compound  space group  functional  remark  result
intermetallic Rh₂CuAl₂  P3m1  PET-OMat-S (machine-learned potential)  -  arithmetic mean of the Voigt and Reuss shear moduli 49.12 GPa; E_VRH 132.3 GPa; c11 223.7 GPa; c12 109.9 GPa; c13 89.08 GPa; c33 276.0 GPa
Na₂PdO₂ (sodium palladium oxide)  Immm  r2SCAN meta-GGA  -  electron density-of-states effective mass 2.0 mₑ; conduction band effective density of states Nc at 300 K 7.3e+19 cm^-3; gap to the next-higher conduction band 2.61 eV; hole mass 2.7 mₑ; valence-band density-of-states effective mass 3.9 mₑ; NV (300 K) 1.9e+20 cm^-3
CrV(PO₄)₂  P1  r2SCAN+U shifted to the HSE06 gap  -  static refractive index n(0) 1.83; ε∞ 3.34; refractive index at 589 nm 1.89; zero-frequency electronic birefringence Δn(0) 0.074; birefringence at 589 nm 0.052; photon energy at which the direct absorption coefficient reaches 1 μm⁻¹ 2.36 eV
Sc₃ZnAl₃Ge₂ (scandium zinc aluminum germanide)  P6̄2m  DFT (PBEsol)  without LO-TO splitting  maximum zone-center phonon frequency (no LO-TO splitting) 316 cm-1